Al1 Ga1 P2 (#8)
functional: GFN1-xTB (tight binding)
volume of the unit cell (24 atoms): 526.0 Å³
volume per atom: 21.92 Å³

Cd2 Hg4 S1 Te6 Zn1 (#8)
functional: PET-MAD-S 1.6 (machine-learned potential)
volume of the unit cell (Z = 2): 919.4 Å³